Compound, Symmetry, Functional, Result
CsTaSb2, "I-42d, no. 122", HSE06+D3, volume of the unit cell 681.4 Å³; number of atoms in the cell 16
LuHf2Ru3Si3, "Amm2, no. 38", r²SCAN+rVV10, cell volume V (18 atoms) 282.6 Å³
RhVCl6, "Fdd2, no. 43", GGA-PBE, unit-cell volume 1573 Å³; number of atoms in the cell 64
L10 MnGa, P4/mmm, r²SCAN, unit cell volume (Z = 1) 27.17 Å³; volume per atom 13.58 Å³